Simulation summary

zinc-blende GaAs in F-43m, Sn on Ga's site next to a vacancy of Ga | r2SCAN (remark: Sn_Ga–v_Ga can rearrange into a lower defect) | relative energy of the most stable configuration found at 5.67 Å separation (q = -2, closest pair set to zero) 0.27 eV
baddeleyite-type HfO2, La-W pair (La(Hf)–W(Hf)) | r2SCAN | relative energy of the most stable configuration found at 4.54 Å separation (q = +1, closest pair set to zero) 0.45 eV
4H-SiC, B atom occupying a Si lattice site adjacent to a vanadium atom occupying a Si lattice site | r2SCAN | relative energy of the most stable configuration found at 4.36 Å separation (q = 0, closest pair set to zero) 0.19 eV
diamond cubic Si, N-Sn pair (N(Si)–Sn(Si)) | r2SCAN | relative energy of the most stable configuration found at 3.85 Å separation (q = +1, closest pair set to zero) 0.55 eV | relative energy of the most stable configuration found at 4.52 Å separation (q = +1, closest pair set to zero) 0.72 eV | relative energy of the most stable configuration found at 5.45 Å separation (q = +1, closest pair set to zero) 0.67 eV
w-AlN, Zn-Zn pair (Zn(Al)–Zn(Al)) | r2SCAN | relative energy of the most stable configuration found at 4.37 Å separation (q = -2, closest pair set to zero) -0.28 eV
bixbyite In2O3 in Ia-3, Ge-Si pair (Ge(In)–Si(In)) | r2SCAN | relative energy of the most stable configuration found at 5.08 Å separation (q = +2, closest pair set to zero) 0.55 eV | relative energy of the most stable configuration found at 5.13 Å separation (q = +2, closest pair set to zero) 0.45 eV
InGaZnO4 in P2/m, Ga-N pair (Ga(Zn)–N(O)), alloy in an ordered configuration | r2SCAN | relative energy of the most stable configuration found at 3.79 Å separation (q = 0, closest pair set to zero) 0.54 eV | relative energy of the most stable configuration found at 3.85 Å separation (q = 0, closest pair set to zero) 0.56 eV | relative energy of the most stable configuration found at 4.04 Å separation (q = 0, closest pair set to zero) 0.42 eV | relative energy of the most stable configuration found at 5.02 Å separation (q = 0, closest pair set to zero) 0.54 eV
wurtzite ZnO in P63mc, Mg on Zn's site next to Si on Zn's site | r2SCAN | relative energy of the most stable configuration found at 4.56 Å separation (q = +2, closest pair set to zero) -0.04 eV